Computed values

* hexagonal tantalum nitride (Ta5N6) (P63/mcm, No. 193): phonons alone in r2SCAN, at 300 K electron λ_mfp (300 K, r2SCAN) 1.4 nm